We ran r2SCAN+U on monoclinic FeSbO2F2 (space group C2/c) and found that its field gradient Vzz (Fe) is -8.41 ×10²¹ V/m², its field gradient's asymmetry (Fe) is 0.15, its field gradient Vzz (Sb) is -36.6 ×10²¹ V/m², its field gradient's asymmetry (Sb) is 0.31, its quadrupole coupling size (Sb) is 480 MHz and its highest NQR line (Sb) is 141 MHz.
When tetragonal RhFeSrGe2 (space group I-4m2) is calculated with DFT (r2SCAN), the field gradient Vzz (Sr) is -3.73 ×10²¹ V/m², the field gradient's asymmetry (Sr) is 0.26, the quadrupole coupling size (Sr) is 27.5 MHz, the highest NQR line (Sr) is 4.56 MHz, the field gradient Vzz (Fe) is 0.84 ×10²¹ V/m² and the field gradient's asymmetry (Fe) is 0.53.
We ran DFT (r2SCAN) on cubic zinc phosphide (space group Ia-3) and found that its field gradient Vzz (Zn) is 7.05 ×10²¹ V/m², its field gradient's asymmetry (Zn) is 0.68, its quadrupole coupling size (Zn) is 20.8 MHz and its highest NQR line (Zn) is 5.80 MHz.
When orthorhombic Ni2Co2MgY (space group Imm2) is calculated with DFT (r2SCAN), the field gradient Vzz (Y) is 0.98 ×10²¹ V/m², the field gradient's asymmetry (Y) is 0.75, the field gradient Vzz (Mg) is -0.03 ×10²¹ V/m², the field gradient Vzz (Co) is -3.43 ×10²¹ V/m², the field gradient's asymmetry (Co) is 0.59 and the quadrupole coupling size (Co) is 34.9 MHz.
When tetragonal RhMnTaTi (space group P4mm) is calculated with DFT (r2SCAN), the field gradient Vzz (Ti) is -0.46 ×10²¹ V/m², the field gradient's asymmetry (Ti) is 0.00, the quadrupole coupling size (Ti) is 2.76 MHz, the highest NQR line (Ti) is 0.590 MHz, the field gradient Vzz (Ta) is 2.84 ×10²¹ V/m² and the field gradient's asymmetry (Ta) is 0.00.
When filled skutterudite Os4PrP12 is calculated with DFT (r2SCAN), the field gradient Vzz (Pr) is 0.00 ×10²¹ V/m², the field gradient Vzz (P) is -5.66 ×10²¹ V/m² and the field gradient's asymmetry (P) is 0.59.
When monoclinic FeRbS2 (space group C2/c) is calculated with r2SCAN+rVV10, the field gradient Vzz (Rb) is 2.09 ×10²¹ V/m², the field gradient's asymmetry (Rb) is 0.57, the quadrupole coupling size (Rb) is 6.75 MHz, the highest NQR line (Rb) is 3.55 MHz, the field gradient Vzz (Fe) is -2.03 ×10²¹ V/m² and the field gradient's asymmetry (Fe) is 0.42.
We ran r2SCAN+rVV10 on cubic CdHg3Te4 (space group P-43m) and found that its field gradient Vzz (Cd) is 0.00 ×10²¹ V/m², its field gradient Vzz (Te) is -8.04 ×10²¹ V/m² and its field gradient's asymmetry (Te) is 0.00.
When monoclinic Pt4LaP6 (space group C2/c) is calculated with DFT (r2SCAN), the field gradient Vzz (La) is -5.64 ×10²¹ V/m², the field gradient's asymmetry (La) is 0.06, the quadrupole coupling size (La) is 28.1 MHz and the highest NQR line (La) is 6.01 MHz.
When monoclinic VHgTlCl4 (space group P21/m) is calculated with r2SCAN+U+rVV10, the field gradient Vzz (Tl) is -10.4 ×10²¹ V/m², the field gradient's asymmetry (Tl) is 0.69, the field gradient Vzz (V) is -1.20 ×10²¹ V/m², the field gradient's asymmetry (V) is 0.20, the quadrupole coupling size (V) is 1.51 MHz and the highest NQR line (V) is 0.323 MHz.
We ran DFT (r2SCAN) on Chevrel phase NpMo6Se8 (space group R-3) and found that its field gradient Vzz (Mo) is -3.51 ×10²¹ V/m², its field gradient's asymmetry (Mo) is 0.71, its quadrupole coupling size (Mo) is 1.87 MHz and its highest NQR line (Mo) is 0.518 MHz.
When monoclinic CoYbB5O10 (space group P21/c) is calculated with r2SCAN+U, the field gradient Vzz (Co) is 7.12 ×10²¹ V/m², the field gradient's asymmetry (Co) is 0.67, the quadrupole coupling size (Co) is 72.3 MHz and the highest NQR line (Co) is 14.8 MHz.
When Na2VBr4 (space group Cmmm) is calculated with r2SCAN+U+rVV10, the field gradient Vzz (Na) is -0.28 ×10²¹ V/m², the field gradient's asymmetry (Na) is 0.42, the quadrupole coupling size (Na) is 0.693 MHz, the highest NQR line (Na) is 0.357 MHz, the field gradient Vzz (V) is 0.55 ×10²¹ V/m² and the field gradient's asymmetry (V) is 0.95.
We ran r2SCAN+rVV10 on C16H16N2O2 (space group P-1) and found that its field gradient Vzz (O) is -14.6 ×10²¹ V/m², its field gradient's asymmetry (O) is 0.28, its quadrupole coupling size (O) is 9.03 MHz, its highest NQR line (O) is 2.67 MHz, its field gradient Vzz (N) is -6.24 ×10²¹ V/m² and its field gradient's asymmetry (N) is 0.39.
We ran DFT (r2SCAN) on Ca2IrGa6 (space group C2/m) and found that its field gradient Vzz (Ca) is 0.98 ×10²¹ V/m², its field gradient's asymmetry (Ca) is 0.57, its quadrupole coupling size (Ca) is 0.970 MHz and its highest NQR line (Ca) is 0.201 MHz.
We ran DFT (r2SCAN) on tetragonal Mo2ThSi2C (space group P4/mmm) and found that its field gradient Vzz (Th) is -41.4 ×10²¹ V/m², its field gradient's asymmetry (Th) is 0.00, its quadrupole coupling size (Th) is 3114 MHz, its highest NQR line (Th) is 934 MHz, its field gradient Vzz (Mo) is 14.3 ×10²¹ V/m² and its field gradient's asymmetry (Mo) is 0.86.